First-principles data

r²SCAN+U gives AmCe4O9 (Imm2) a Ce 5d partial density of states at the Fermi level per eV per Ce atom of 0.023, a Ce 4f partial density of states at the Fermi level per eV per Ce atom of 1.87, an Am 6d partial density of states at the Fermi level per eV per Am atom of 0.031, an Am 5f partial density of states at the Fermi level per eV per Am atom of 0.41 and an O 2p partial density of states at the Fermi level per eV per O atom of 0.017. DFT-r2SCAN gives Cr4NbTi (F-43m) a Ti 3d partial density of states at the Fermi level per eV per Ti atom of 0.40, a Nb 4d partial density of states at the Fermi level per eV per Nb atom of 0.30 and a Cr 3d partial density of states at the Fermi level per eV per Cr atom of 0.57. DFT-r2SCAN predicts that IrLaSc (Pnma) has a La 5d partial density of states at the Fermi level per eV per La atom of 1.08, a La 4f partial density of states at the Fermi level per eV per La atom of 0.093, a Sc 3d partial density of states at the Fermi level per eV per Sc atom of 0.87 and an Ir 5d partial density of states at the Fermi level per eV per Ir atom of 0.20. DFT-r2SCAN gives NbFe4Ag (F-43m) a Nb 4d partial density of states at the Fermi level per eV per Nb atom of 0.96, a Fe 3d partial density of states at the Fermi level per eV per Fe atom of 1.03 and an Ag 4d partial density of states at the Fermi level per eV per Ag atom of 0.13.